When langasite-type Ba₃Ga₃TaSi₂O₁₄ (at 600 K) is calculated with r2SCAN meta-GGA, the third-order force as a percentage of the second-order force for classical thermal displacements is 22, the 100 × τ_4ph⁻¹/τ_total⁻¹ for heat-carrying modes is 15 and the coherence contribution to lattice thermal conductivity in percent is 32.
When cubic CuAlCr₄S₈ [F-43m] (at 300 K) is calculated with r2SCAN meta-GGA, the third-order force as a percentage of the second-order force for classical thermal displacements is 16, the 100 × τ_4ph⁻¹/τ_total⁻¹ for heat-carrying modes is 6 and the coherence contribution to lattice thermal conductivity in percent is 1.
When LaZnPO [R-3m] (at 300 K) is calculated with r2SCAN meta-GGA, the third-order force as a percentage of the second-order force for classical thermal displacements is 18, the 100 × τ_4ph⁻¹/τ_total⁻¹ for heat-carrying modes is 6 and the coherence contribution to lattice thermal conductivity in percent is 2.
We ran r2SCAN meta-GGA on La2Hf2O5S2 [I4/mmm] (at 300 K) and found that its third-order force as a percentage of the second-order force for classical thermal displacements is 15, its 100 × τ_4ph⁻¹/τ_total⁻¹ for heat-carrying modes is 5 and its coherence contribution to lattice thermal conductivity in percent is 3.
When Ba2CaFeO6 [Fm-3m] (at 300 K) is calculated with r²SCAN+U, the third-order force as a percentage of the second-order force for classical thermal displacements is 19, the 100 × τ_4ph⁻¹/τ_total⁻¹ for heat-carrying modes is 10 and the coherence contribution to lattice thermal conductivity in percent is 5.
When ZnAlAsS [R3m] (at 300 K) is calculated with r2SCAN meta-GGA, the third-order force as a percentage of the second-order force for classical thermal displacements is 17, the 100 × τ_4ph⁻¹/τ_total⁻¹ for heat-carrying modes is 11 and the coherence contribution to lattice thermal conductivity in percent is 1.
We ran r2SCAN meta-GGA on orthorhombic Y₃NS₃ [Pnma] (at 300 K) and found that its third-order force as a percentage of the second-order force for classical thermal displacements is 16, its 100 × τ_4ph⁻¹/τ_total⁻¹ for heat-carrying modes is 6 and its coherence contribution to lattice thermal conductivity in percent is 7.
When YOF [Pnma] (at 600 K) is calculated with r2SCAN meta-GGA, the third-order force as a percentage of the second-order force for classical thermal displacements is 20, the 100 × τ_4ph⁻¹/τ_total⁻¹ for heat-carrying modes is 10 and the coherence contribution to lattice thermal conductivity in percent is 17.
When hexagonal Ga₃AlSe₄ [P6₃mc] (at 600 K) is calculated with r²SCAN+rVV10, the third-order force as a percentage of the second-order force for classical thermal displacements is 24, the 100 × τ_4ph⁻¹/τ_total⁻¹ for heat-carrying modes is 16 and the coherence contribution to lattice thermal conductivity in percent is 1.
We ran r²SCAN+rVV10 on monoclinic Zn₄(P₂S₆)₃ [C2/m] (at 300 K) and found that its third-order force as a percentage of the second-order force for classical thermal displacements is 16, its 100 × τ_4ph⁻¹/τ_total⁻¹ for heat-carrying modes is 12 and its coherence contribution to lattice thermal conductivity in percent is 9.
We ran r²SCAN+rVV10 on monoclinic FeNbS₅ [P2₁/m] (at 300 K) and found that its third-order force as a percentage of the second-order force for classical thermal displacements is 17, its 100 × τ_4ph⁻¹/τ_total⁻¹ for heat-carrying modes is 5 and its coherence contribution to lattice thermal conductivity in percent is 3.
We ran r²SCAN+U on orthorhombic CsNiPdF₅ [Imma] (at 300 K) and found that its third-order force as a percentage of the second-order force for classical thermal displacements is 21, its 100 × τ_4ph⁻¹/τ_total⁻¹ for heat-carrying modes is 29 and its coherence contribution to lattice thermal conductivity in percent is 38.
When AgMg3(CO3)4 [C2] (at 600 K) is calculated with r2SCAN meta-GGA, the third-order force as a percentage of the second-order force for classical thermal displacements is 19, the 100 × τ_4ph⁻¹/τ_total⁻¹ for heat-carrying modes is 22 and the coherence contribution to lattice thermal conductivity in percent is 36.
When MnPtGeO6 [P-31c] (at 600 K) is calculated with r²SCAN+U, the third-order force as a percentage of the second-order force for classical thermal displacements is 17, the 100 × τ_4ph⁻¹/τ_total⁻¹ for heat-carrying modes is 4 and the coherence contribution to lattice thermal conductivity in percent is 10.
When rhombohedral TlDyS₂ [R-3m] (at 300 K) is calculated with r²SCAN+rVV10, the third-order force as a percentage of the second-order force for classical thermal displacements is 20, the 100 × τ_4ph⁻¹/τ_total⁻¹ for heat-carrying modes is 20 and the coherence contribution to lattice thermal conductivity in percent is 4.
We ran r2SCAN meta-GGA on tetragonal Mg₅SeS₄ [I4/mmm] (at 600 K) and found that its third-order force as a percentage of the second-order force for classical thermal displacements is 26, its 100 × τ_4ph⁻¹/τ_total⁻¹ for heat-carrying modes is 20 and its coherence contribution to lattice thermal conductivity in percent is 15.
We ran r²SCAN+rVV10 on orthorhombic LaAuTe₂ [Pbcm] (at 300 K) and found that its third-order force as a percentage of the second-order force for classical thermal displacements is 22, its 100 × τ_4ph⁻¹/τ_total⁻¹ for heat-carrying modes is 12 and its coherence contribution to lattice thermal conductivity in percent is 12.
When BaV2(P2O7)2 [P-1] (at 600 K) is calculated with r²SCAN+U, the third-order force as a percentage of the second-order force for classical thermal displacements is 18, the 100 × τ_4ph⁻¹/τ_total⁻¹ for heat-carrying modes is 15 and the coherence contribution to lattice thermal conductivity in percent is 27.
We ran r²SCAN+U on Ga4Cr2O9 [P-3c1] (at 300 K) and found that its third-order force as a percentage of the second-order force for classical thermal displacements is 13, its 100 × τ_4ph⁻¹/τ_total⁻¹ for heat-carrying modes is 5 and its coherence contribution to lattice thermal conductivity in percent is 4.
We ran r2SCAN meta-GGA on trigonal PbBAsO₅ [P3₁] (at 300 K) and found that its third-order force as a percentage of the second-order force for classical thermal displacements is 14.
When monoclinic IrSbP [P2₁/c] (at 300 K) is calculated with r2SCAN meta-GGA, the third-order force as a percentage of the second-order force for classical thermal displacements is 12, the 100 × τ_4ph⁻¹/τ_total⁻¹ for heat-carrying modes is 3 and the coherence contribution to lattice thermal conductivity in percent is 0.00.
We ran r²SCAN+rVV10 on orthorhombic Cs₃Na₂SnP₃ [Cmce] (at 300 K) and found that its third-order force as a percentage of the second-order force for classical thermal displacements is 25, its 100 × τ_4ph⁻¹/τ_total⁻¹ for heat-carrying modes is 12 and its coherence contribution to lattice thermal conductivity in percent is 15.
We ran r²SCAN+rVV10 on ZnMnGa4Se8 [P-4] (at 600 K) and found that its third-order force as a percentage of the second-order force for classical thermal displacements is 25, its 100 × τ_4ph⁻¹/τ_total⁻¹ for heat-carrying modes is 14 and its coherence contribution to lattice thermal conductivity in percent is 5.
When orthorhombic Ba₂MnZrSe₅ [Cmc2₁] (at 600 K) is calculated with r²SCAN+rVV10, the third-order force as a percentage of the second-order force for classical thermal displacements is 29, the 100 × τ_4ph⁻¹/τ_total⁻¹ for heat-carrying modes is 16 and the coherence contribution to lattice thermal conductivity in percent is 31.